First-principles data

In replacing Hf complexed with the Li interstitial in m-hafnium dioxide was studied in HSE06 (remark: some electrons of In_Hf–Li_i(-2) may be the host's own; some electrons of Li_i(-1) may be the host's own), where its binding energy (energy released on pairing) for In_Hf⁻¹ + Liᵢ⁻¹ → (In_Hf-Liᵢ)⁻² equals 0.28 eV.